DFT results

With r²SCAN, we obtain for PbCrF6 in I4/m, no. 87 a cell volume of 287.6 Å³ and a number of formula units Z of 2.
With r²SCAN, we obtain for Ca3Mg2Sb2Te2 in R-3m, no. 166 a cell volume (hexagonal axes) of 818.9 Å³, a number of formula units Z of 3 and a volume per atom of 30.33 Å³.
With PET-OMat-S (machine-learned potential), we obtain for In3AsSb2 in Imm2, no. 44 a cell volume (12 atoms) of 409.0 Å³.
With HSE, we obtain for Rh7Ni2 in P-31m, no. 162 a cell volume (9 atoms) of 119.8 Å³.
Calculations on Ce2Sb in I4/mmm, no. 139 with r²SCAN yield a cell volume (Z = 4) of 372.7 Å³.
With r²SCAN, we obtain for Nb4Sn2CH in P-3m1, no. 164 a cell volume of 124.6 Å³, a number of atoms in the cell of 8 and a volume per atom of 15.58 Å³.
With GGA-PBEsol, we obtain for Mn5S6 in P-31c (remark: not the ground state) a cell volume of 296.8 Å³ and a number of atoms in the cell of 22.
Calculations on Nb5Ge4 in P1 with r²SCAN yield a cell volume (Z = 3) of 463.0 Å³.